First-principles data

Formula, Space group, System, Method, Remark, Result, measured
CeMnBr6, P-31m, -, r2SCAN+U+rVV10 shifted to the HSE06 gap, -, n(0) 2.05; high-frequency dielectric constant 4.19; refractive index at 589 nm 2.47; long-wavelength birefringence 0.192; refractive-index anisotropy at 589 nm 0.700; photon energy hν at the 1 per micron onset of direct absorption 2.12 eV, -
LuBiO3, Pnma, -, HSE06, -, computed band gap 3.96 eV, -
YMgTl, P-62m, -, r2SCAN, -, total solar absorptance of an opaque surface 42 %; visible light transmission (VLT) through a 10 nm film 18 %; width of the photon-energy range with hyperbolic dispersion 0.00 eV; average interband dielectric loss factor ε″ over the 800–2500 nm band 33, -
Fm-3m HfN(100) on F-43m Li2AgSb(110), -, -, r2SCAN+rVV10, -, minimum distance across the interface d_min 2.23 angstrom; interfacial dipole energy -1.93 eV, -
Y11Ru4In9, Cmmm, -, r2SCAN, -, NN Ru–In separation 2.78 angstrom; NN Y–Ru separation 2.89 angstrom; NN Y–In separation 3.14 angstrom, -
Ba2Pd6AlSn, C2/m, -, r2SCAN, -, ε2^inter(0.5 eV) 36; ε2^inter(0.75 eV) 28; ε2^inter(1 eV) 21; ε2^inter(1.25 eV) 19; ε2^inter(1.5 eV) 19; ε2^inter(2 eV) 19, -
Ir(111) on TeO2(101) (paratellurite structure), -, -, r2SCAN+rVV10, this method failed its lab check, work of separation (WoS) 1.03 J m⁻²; work of adhesion Wad (at most 2γ_metal) 1.03 J m⁻²; wetting angle 130 deg, -
La2FeRhGe4, Amm2, -, r2SCAN, -, NN Fe–Ge separation 2.43 angstrom; NN Rh–Ge separation 2.44 angstrom; nearest-neighbour Ge–Ge distance 2.51 angstrom; NN La–Ge separation 3.26 angstrom, -
alpha-cristobalite GeO2, -, conduction electrons, HSE06+SOC, -, peak τ-scaled power factor σS²/τ at 300 K 2.8 ×10¹⁰ W/(m K² s); peak τ-scaled power factor σS²/τ at 600 K 7.7 ×10¹⁰ W/(m K² s); peak τ-scaled power factor σS²/τ at 900 K 14 ×10¹⁰ W/(m K² s), -
TaV2N, C2/m, -, r2SCAN, -, "lattice parameter a 7.961 angstrom; lattice parameter b 4.395 angstrom; c 2.837 angstrom; crystal density 9.994 g cm⁻³; average nearest-neighbor distance ⟨dNN⟩ 2.012 angstrom; ∠(a, c) of the conventional cell 96.33 deg", -
Y2SiO5(11-1) (C2/c)/Te2O5(100) (P21) junction, -, -, r2SCAN+rVV10, -, work of interfacial separation 1.46 J m⁻²; minimum distance across the interface d_min 1.93 angstrom; interfacial dipole energy -1.74 eV, -
GeBO3, P21/c, -, HSE06, -, average volume per atom 15.5 A^3/atom, -
HfTi2Pd2, I4/mmm, -, r2SCAN, -, ⟨V_Bader⟩(Hf) 15.0 Å³; ⟨V_Bader⟩(Pd) 21.2 Å³, -
Mn2InTaO6, R3, at 300 K, r2SCAN+U, -, "a-axis phonon thermal conductivity κph 5.3 W/m-K; phonon thermal conductivity along b 5.3 W/m-K; κL,c 5.4 W/m-K", -
Mn2(HPO3)F2, Pnma, -, r2SCAN+U, -, mean Mn on-site force constant 147 N/m; mean H on-site force constant 162 N/m; mean P on-site force constant 965 N/m; mean O on-site force constant 328 N/m; mean F on-site force constant 90 N/m, -
monoclinic Cu2GeS3, -, at 300 K, r2SCAN, -, κL 6.0 W/m-K; lattice thermal conductivity without isotope scattering 6.1 W/m-K; κL at 100 nm grain size 2.7 W/m-K; lattice thermal diffusivity αL 2.9 mm²/s; constant-volume heat capacity 2.05 MJ/(m³ K); heat-capacity-weighted anharmonic phonon linewidth as a percentage of frequency 3.5, "thermal conductivity 1.2 W/(m K) (polycrystal, 298 K)"
VRh2Al3, P4/mmm, -, r2SCAN, -, ε′(633 nm) 4.2; imaginary part of the dielectric function at 633 nm 21, -
EuPdIn2, Cmcm, -, r2SCAN, -, europium site moment 6.80 μ_B, -
AlB4NP4, R3m, -, SCAN+rVV10, -, computed band gap 0.00 eV, -
KCoRuCl6, C2, -, r2SCAN+U+rVV10, -, AFM ordering temperature (TN) 6.4 K; TMF 17 K; Weiss constant θ -4.4 K; spin-wave bandwidth 7.1 meV; fastest spin-wave speed 1.4 km s⁻¹; minimum magnon velocity v_min 0.39 km s⁻¹, -
PdSnS, Pca21, -, r2SCAN, -, "maximum thickness-shear electromechanical coupling coefficient k² 0.6 %; maximum effective transverse piezoelectric stress constant of a clamped thin film 0.56 C/m²; (e31,f²/ε)_max 0.96 GPa", -
CaYCuSe2S, Cmcm, -, r2SCAN+SOC, -, intrinsic S at T = 600 K (DOS scattering model) -715 uV/K; intrinsic S at T = 900 K (DOS scattering model) -598 uV/K, -
CuInSTe, R3m, -, PET-OMat-S (machine-learned potential), -, B0 49 GPa, -
Cs2CoCl4, Pnma, -, r2SCAN+U+rVV10, -, average volume per atom 32.1 A^3/atom, -